DFT results

| crystal | symmetry | case | functional | mean specific surface energy [J m-2] | mean tensile surface stress τ (in-plane average) [N/m] |
|---|---|---|---|---|---|
| NiPt8 | I4/mmm | (100) surface, ending in 3 Pt over 3 Pt and, on the other side, ending in NiPt2 over 3 Pt | DFT-r2SCAN | 2.05 | 1.2 |